Simulation summary

PET-MAD, on structures that it relaxed and DFT didn't predicts that the (1 1 3) surface of Au9Hf (C2/m) (remark: on (113), O next to Hf, H to Au and Hf) has a barrier to splitting adsorbed H2O by a learned potential, which relaxed the structures of 0.54 eV, a transition-state energy for splitting H2O by a learned potential, which relaxed the structures of -0.74 eV and an energy of H2O's fragments side by side by a learned potential, which relaxed the structures of -1.74 eV.